DFT results

formula, space group, functional, ε1 at 633 nm, imaginary part of the dielectric function at 633 nm
Al5CaPd, "P4/mmm, No. 123", r2SCAN, -3.0, 33